Calculated properties

We ran r²SCAN+rVV10 on Cr3TiTe8 (space group R-3m) and found that its magnetic moment is 7.62 μB per formula unit.